First-principles data

PET-MAD-S 1.6 (machine-learned potential) run on HgZnSe₂ (P6₃mc) finished: unit-cell volume = 208.5 Å³, number of formula units Z = 2
r²SCAN+rVV10 run on GaGeO₄(CO₂) (Pmmn) finished: unit-cell volume (18 atoms) = 232.6 Å³, volume per atom = 12.92 Å³